First-principles data

| Formula | Space group | Functional | Calculated bandgap [eV] |
|---|---|---|---|
| Sc3Bi2AgSe8 | R3m | DD-RSH-CAM+SOC | 1.24 |
| GeHfO3 | No. 160 | HSE06 | 4.76 |
| NpP2IO8 | No. 2 | HSE06 | 0.09 |
| ordered FrKBr0.5Cl1.5 | No. 6 | rev-vdW-DF2 | 4.07 |